We ran r2SCAN+rVV10 on Nd4Bi3 [I-43d] and found that its total mag. moment w/o 4f contribution is 2.42 μB per formula unit, its magnetization excluding 4f moments is 0.13 T and its percentage spin polarisation at EF without 4f moments is -18.